Simulation summary

- CsRbTl2Cl8 in No. 82: r²SCAN+rVV10 n(Tl 6p) per atom summed over filled states 1.3, n(Cl 3p) per atom summed over filled states 5.5, occupied Cl 3p band center relative to the valence band maximum -0.83 eV
- Sc8Si3Te4Se in No. 166: DFT-r2SCAN n(Te 5p) per atom summed over filled states 4.7, occupied Te 5p band centre relative to EF -3.84 eV, n(Se 4p) per atom summed over filled states 4.8, occupied Se 4p band centre relative to EF -4.82 eV
- BaRhGa in No. 198: DFT-r2SCAN n(Ba 5p) per atom summed over filled states 5.9, occupied Ba 5p band centre relative to EF -13.71 eV, n(Rh 4d) per atom summed over filled states 8.7, occupied Rh 4d band centre relative to EF -2.09 eV, n(Ga 4s) per atom summed over filled states 1.4, occupied Ga 4s band centre relative to EF -6.40 eV
- Y8Ge3PS4 in No. 166: DFT-r2SCAN n(Y 4d) per atom summed over filled states 2.0, n(Ge 4s) per atom summed over filled states 1.3, occupied Ge 4s band centre relative to EF -8.16 eV, n(Ge 4p) per atom summed over filled states 3.2, occupied Ge 4p band centre relative to EF -1.66 eV, n(P 3p) per atom summed over filled states 4.0
- Sr3V2S8 in R-3m: DFT-r2SCAN n(V 3d) per atom summed over filled states 3.7, occupied V 3d band center relative to the valence band maximum -2.77 eV, n(S 3p) per atom summed over filled states 4.8, occupied S 3p band center relative to the valence band maximum -2.31 eV
- PtSe in No. 166: r²SCAN+rVV10 n(Pt 5d) per atom summed over filled states 8.7, occupied Pt 5d band centre relative to EF -3.43 eV, n(Se 4p) per atom summed over filled states 4.2, occupied Se 4p band centre relative to EF -3.95 eV
- URuH5 in No. 71: DFT-r2SCAN n(H 1s) per atom summed over filled states 1.0, occupied H 1s band centre relative to EF -5.24 eV
- TlNpVO6 in No. 5: r²SCAN+U n(Tl 6s) per atom summed over filled states 1.9, occupied Tl 6s band center relative to the valence band maximum -2.21 eV, n(Tl 6p) per atom summed over filled states 0.4, occupied Tl 6p band center relative to the valence band maximum -2.85 eV, n(Np 6d) per atom summed over filled states 1.6, occupied Np 6d band center relative to the valence band maximum -3.45 eV